InAs (indium arsenide) (space group Cmc21, no. 36) was studied in hybrid DFT (HSE06), where its unit cell volume (8 atoms) equals 227.9 Å³.
monoclinic sodium yttrium chloride (space group P21/c, no. 14) was studied in DFT (r2SCAN), where its unit cell volume (Z = 2) equals 495.7 Å³.
Within AM05, TiIn3 (space group I4/mmm) is found to have a unit cell volume (Z = 2) of 165.4 Å³.
CrCuAl (space group I4mm, no. 107) was studied in DFT (PBEsol) (remark: not the ground state; doubtful), where its unit cell volume (6 atoms) equals 73.60 Å³ and its volume per atom equals 12.27 Å³.